DFT results

[RPA@r2SCAN] CaCdF4 [P4/mmm]: mixing energy relative to CaF2 and CdF2 in the Fm-3m structure = 7.624 meV atom⁻¹